- InGaTe5 in I-4, No. 82, temperature: 600, bands: hse06, carriers: electrons, doping: 19: AMSET without the carriers' screening of phonons (r2SCAN's bands fitted to HSE06's, with spin-orbit coupling) electron mobility at 600 K (AMSET) 51 cm2/V·s, second-best-axis μ_n at 600 K computed with AMSET 38 cm2/V·s, fraction of electron scattering due to polar phonons in the pure crystal at 600 K 95 %, polar optical phonon scattering rate of electrons in the pure crystal at 600 K 95.7 per ps, AMSET-calculated mobility at 600 K for an electron concentration of 10¹⁹ cm⁻³ 46 cm2/V·s, electrical conductivity σ calculated with AMSET for 10¹⁹ cm⁻³ electron doping at 600 K 73 S/cm